Interstitial H in MgZn2S3 in Imm2 (in the growth that favours it most) was studied in r2SCAN with HSE06 band edges, where its defect formation enthalpy with the Fermi energy at midgap equals 1.98 eV.
Within DFT (r2SCAN), orthorhombic NiCu in Pmmn is found to have a perceptual lightness L* of 84, a redness (a*) of 1, a CIELAB b* of 3 and a CIE 1976 a,b chroma of 3.
Within PET-OMat-S (machine-learned potential), orthorhombic ordered CuIn₀.₅Ga₀.₅O₂ in Pmma is found to have a lowest Γ-point phonon frequency excluding acoustic modes (imaginary reported as negative) of 40.80 cm^-1, a mean phonon thermal conductivity κ_ph at a temperature of 300 K of 9.247 W m-1 K-1 and a direction-averaged lattice contribution to the thermal conductivity at 300 K with every element isotopically pure of 9.303 W m-1 K-1.
trigonal Li₂NiO₂ in P3̄m1 (temperature: 300, grain: 50, mass of: Li, mass: 59.0) was studied in Boltzmann equation in r2SCAN+U, with Li's mass set to 59 (remark: without scattering by spins), where its average lattice thermal conductivity at 300 K (BTE, r2SCAN+U) with the atomic mass of one element changed equals 10.63 W m-1 K-1, its maximum directional κ_lat at T = 300 K from the phonon BTE with r²SCAN+U force constants and an artificial mass for one element equals 10.97 W m-1 K-1, its r2SCAN+U BTE phonon thermal conductivity κ_ph in the direction of poorest heat conduction at 300 K, with one element's atomic mass changed equals 9.96 W m-1 K-1, its max/min anisotropy of κ_lat at 300 K from the r2SCAN+U phonon BTE with mass substitution on one element equals 1.10, its average isotopically pure lattice thermal conductivity at 300 K (BTE, r2SCAN+U, atomic mass of one element modified) equals 11.55 W m-1 K-1 and its κ_lat(300 K) along the a axis from the BTE with r2SCAN+U force constants and mass substitution on one element equals 10.97 W m-1 K-1.
cubic ordered SnTe₀.₂₅Se₀.₇₅ in Pm3̄m was studied in DFT (r2SCAN), where its enthalpy of formation equals -0.34 eV atom⁻¹.
a SrTi electrode on a-Al₂O₃ was studied in DFT (r2SCAN) (remark: a learned potential made the glass; this method failed a lab check: effective work function on HfO₂), where its EWF equals 3.197 eV.
Holes in the valence band of monoclinic lithium fluorosulfonate in C2/m was studied in HSE06+SOC (remark: The holes are so heavy that they may hop rather than move in bands, which the calculation assumes), where its peak thermoelectric power factor per relaxation time at 300 K equals 5.3 ×10¹⁰ W/(m K² s), its peak thermoelectric power factor per relaxation time at 600 K equals 5.6 ×10¹⁰ W/(m K² s) and its peak thermoelectric power factor per relaxation time at 900 K equals 4.8 ×10¹⁰ W/(m K² s).
Within HSE06+SOC, holes in the valence band of tetragonal SrBiS₂F in P4/nmm is found to have an absolute Seebeck coefficient S(T = 900 K) at doping level N = 1e+18 cm⁻³ of 13 μV/K, an absolute Seebeck coefficient S(T = 900 K) at doping level N = 1e+19 cm⁻³ of 365 μV/K, an absolute Seebeck coefficient S(T = 900 K) at doping level N = 1e+20 cm⁻³ of 215 μV/K and an absolute Seebeck coefficient S(T = 900 K) at doping level N = 1e+21 cm⁻³ of 74 μV/K.
Within DFT (r2SCAN), Y2TiInN in P4/mmm is found to have a mean density of states in a window of roughly ±0.4 eV centred on E_F of 0.405 states/eV per atom, a near-E_F spin polarization of 11.22 % and a maximum local spin moment of 0.957 μ_B.
Within WC, a (010)-oriented film of HfIn₂ (≈14 Å thick, In → Sn substitution at the outermost In sites) is found to have a mean density of states in a window of roughly ±0.2 eV centred on E_F of 0.477 states/eV per atom.
Within r2SCAN+rVV10, orthorhombic La₆SnAs₄ in Cmcm is found to have a Fermi-level DOS including spin-orbit effects of 0.33 per eV per atom.
Within DFT (r2SCAN), orthorhombic ordered Sr₀.₅Ca₀.₅Ge₂ in Immm is found to have an Im ε_inter at ħω = 3 eV of 12 and an Im ε_inter at ħω = 5 eV of 6.9.
triclinic C₁₀H₁₅N₃O₈ in P1 was studied in r2SCAN+rVV10, where its shear modulus μ equals 9.6 GPa, its Young's modulus E equals 25.6 GPa, its Poisson ratio equals 0.33, its mass per unit volume equals 1.70 g/cm3, its bulk modulus −V(∂P/∂V) equals 17.1 GPa and its universal anisotropy equals 3.6.
monoclinic HfMoO₄ in C2/m was studied in r2SCAN+U, where its energy separation to the next valence band of the same spin equals 0.21 eV.
Within r2SCAN+rVV10, NiBTe3 in C2/m is found to have an enthalpy of formation of -0.06 eV atom⁻¹.
Within DFT (r2SCAN), a random alloy of Ba0.35Ca0.65MoO4 in I41/a is found to have a mean Ba–O NN distance of 2.70 angstrom and a mean Ca–O NN distance of 2.51 angstrom.
monoclinic La₂Fe₂Si₂N in C2/m was studied in DFT (r2SCAN), where its silicon 3p occupation number per atom equals 3.0, its occupied Si 3p band center relative to the Fermi level equals -2.66 eV, its nitrogen 2p occupation number per atom equals 4.0 and its occupied N 2p band center relative to the Fermi level equals -4.60 eV.
Within DFT (r2SCAN), monoclinic CsRbHOI in Cm is found to have a lowest Γ-point phonon frequency excluding acoustic modes (imaginary reported as negative) of 22.35 cm^-1, an average high-frequency dielectric constant of 2.577 and a polarization-averaged long-wavelength refractive index of 1.605.
C5H9Br4FeN2 in P21 was studied in r2SCAN+rVV10, where its θ_CW equals -30 K.
When ZnS (phase not stated) is measured, the hole mass is 0.59 m_e. Within DFT (r2SCAN), trigonal zinc sulfide in P3m1 is found to have an electron density-of-states effective mass of 0.20 m0, a N_C (300 K) of 2.2e+18 cm⁻³, an E_CB2 − E_CB1 of 0.01 eV, a hole effective mass m_h* of 1.3 m0, a valence band DOS mass of 1.9 m0 and a valence band effective density of states N_v at 300 K of 6.5e+19 cm⁻³.
tetragonal TaCo₄Ge₅ in P4/mmm was studied in DFT (PBEsol), where its theoretical electronic band gap equals 0.00 eV.
Holes in the valence band of orthorhombic Sr₂MgBi₂ in Cmc2₁ was studied in HSE06+SOC, where its peak thermoelectric power factor per relaxation time at 300 K equals 3.7 ×10¹⁰ W/(m K² s), its peak thermoelectric power factor per relaxation time at 600 K equals 11 ×10¹⁰ W/(m K² s) and its peak thermoelectric power factor per relaxation time at 900 K equals 18 ×10¹⁰ W/(m K² s).
tetragonal VGeSi in I4mm was studied in DFT-LDA, where its enthalpy of formation equals -0.33 eV atom⁻¹.
RbHS in Cmcm (+2% biaxial strain in the (001) plane) was studied in DFT (PBEsol), where its lowest Γ-point phonon frequency excluding acoustic modes (imaginary reported as negative) equals 45.66 cm^-1, its average high-frequency dielectric constant equals 2.936 and its polarization-averaged long-wavelength refractive index equals 1.713.
monoclinic Ti₂Bi₅O₁₂ in C2/m was studied in DFT-LDA, where its mean density of states in a window of roughly ±0.4 eV centred on E_F equals 0.262 states/eV per atom.
Within r2SCAN+rVV10, CsBaPSe4 in P21/m is found to have an electron density-of-states effective mass of 0.73 m0, a N_C (300 K) of 1.6e+19 cm⁻³, an E_CB2 − E_CB1 of 0.53 eV, a hole effective mass m_h* of 1.0 m0, a valence band DOS mass of 2.5 m0 and a valence band effective density of states N_v at 300 K of 9.9e+19 cm⁻³.
Within DFT (r2SCAN), cubic antiperovskite Ba₃SnO is found to have a lowest Γ-point phonon frequency excluding acoustic modes (imaginary reported as negative) of 45.01 cm^-1.
Within DFT (r2SCAN), orthorhombic Ca₃AlP₃ in Cmce is found to have an electron density-of-states effective mass of 0.62 m0, a N_C (300 K) of 1.2e+19 cm⁻³, an E_CB2 − E_CB1 of 0.38 eV, a hole effective mass m_h* of 1.4 m0, a valence band DOS mass of 1.7 m0 and a valence band effective density of states N_v at 300 K of 5.6e+19 cm⁻³.
Within r2SCAN+U+rVV10, NaAgMnBr4 in Imma is found to have a b-axis hole effective mass of 1.4 m0, an effective mass of holes in the c direction of 6.2 m0 and a hole effective mass along the a axis of 9.9 m0.
tetragonal Zr₂TaRu₅Si₂ in P4/mbm was studied in DFT (r2SCAN), where its N_4d(E_F) of Zr in states/(eV·Zr atom) equals 0.49, its N_5d(E_F) of Ta in states/(eV·Ta atom) equals 0.16, its N_4d(E_F) of Ru in states/(eV·Ru atom) equals 0.52 and its N_3p(E_F) of Si in states/(eV·Si atom) equals 0.084.
ludwigite-type Ni₂CrO₂(BO₃) was studied in r2SCAN+U, where its shear modulus μ equals 93.2 GPa, its Young's modulus E equals 242 GPa, its Poisson ratio equals 0.30, its mass per unit volume equals 5.17 g/cm3, its bulk modulus −V(∂P/∂V) equals 197 GPa and its universal anisotropy equals 0.63.
Ca2(Se2O5)(SeO3) in P-1 was studied in DFT (r2SCAN), where its elastic stiffness C24 equals 5.7 GPa, its elastic stiffness C25 equals -3.5 GPa, its elastic stiffness C26 equals 5.8 GPa, its elastic stiffness C34 equals 4.7 GPa, its elastic stiffness C35 equals 1.2 GPa and its elastic stiffness C36 equals 3.0 GPa.